Simulation summary

Crystal; Symmetry; Case; Method; Remark; E_form [eV/atom]
SrIn2Se2S2; Cccm; -; r2SCAN+rVV10; -; -1.24
Rh4CoNiAl6; C2/m; -; vdW-DF-cx; doubtful: it includes the strain energy of another functional's geometry; -0.90
Rb2TlCd2F7; I4/mmm; -; r2SCAN; -; -2.55
Hg2GeSiP4; I-4; -; r2SCAN; -; -0.07
NbVO5; P4/nmm; -; r2SCAN; -; -2.71
PrSiC6; P6/mmm; -; r2SCAN+rVV10; -; -0.19
Re3Ge7; Cmcm; -; r2SCAN; -; 0.03
CsPF4; C2; -; SCAN; doubtful: it includes the strain energy of another functional's geometry; -2.70
MgCdS2; I-42d; -; r2SCAN; -; -1.23
PbMgF6; R-3; -; r2SCAN+rVV10; -; -2.79
SrMg4Ag; Pmma; -; r2SCAN; -; -0.13
K4RuF6; R-3c; -; r2SCAN; -; -2.56
Sr5Te3SSe; Cm; -; rMS-RPBEl; -; -1.90
CsCl-type ScAl; -; -; LAK; -; -0.46
TmScS3; Pnma; -; r2SCAN; -; -2.28
YScAu2Cd2; P4/mmm; periodic 1/1 multilayer; PET-OMat-S (machine-learned potential); -; -0.55
In2Ga2NSb3; P3m1; -; r2SCAN; -; 0.04
Zr3Ru4Al12; P63/mmc; -; r2SCAN; -; -0.71
BaGa2B2O7; R32; -; PBEsol; -; -2.40
FrBr2; C2/m; -; PET-MAD-S 1.6 (machine-learned potential); -; -1.53
B5NAs2Sb2; R3m; -; r2SCAN; -; 0.38
RbBiGeS4; P21/c; -; r2SCAN; -; -0.76
AlRhO3; R-3c; random alloy; r2SCAN; -; -2.04
Lu3SeS2; P-3m1; -; PET-OMAD-S (machine-learned potential); -; -1.72
MgCu2SiTeS3; Pmn21; -; HSE06; -; -0.69
ErIrGe2; Immm; -; r2SCAN; -; -0.86
Sr2BiFeO6; Fm-3m; -; r2SCAN+U; -; -2.15
C12H30IN6NaO6; R-3; -; r2SCAN+rVV10; -; -0.43
Al2CrS4; Fd-3m; -; r2SCAN; -; -1.08
NaAgSe; P63/mmc; -; r2SCAN; -; -0.71
CaNi2Zn3; P6/mmm; -; r2SCAN; -; -0.29
PbIn2Br4; C2/m; -; r2SCAN+rVV10; -; -0.84